{"formula": "Ni6Cu5Sb", "sg": "P2/m", "xc": "DFT (r2SCAN)", "calculated band-gap energy (incl. SOC) [eV]": 0.00}
{"formula": "tetragonal CoPt₃Al₁₂", "sg": "#123", "xc": "PET-OMat-S (machine-learned potential)", "Hill shear modulus [GPa]": 35.87, "Young's modulus (Voigt–Reuss–Hill average) [GPa]": 98.96, "c11 [GPa]": 219.9, "c12 [GPa]": 94.87, "c13 [GPa]": 96.52, "c33 [GPa]": 214.8}
{"formula": "BiOCl (001) [P4/nmm]/GaP (100) [F4̄3m]", "xc": "r2SCAN+rVV10", "ideal work of separation [J/m2]": 0.443, "shortest nearest-neighbor distance across the interface [Å]": 2.88, "dipole-induced potential shift at the interface [eV]": -0.231}
{"formula": "Ba2SmMgN3", "sg": "P212121", "xc": "DFT (r2SCAN)", "average volume per atom [Å^3/atom]": 19.7}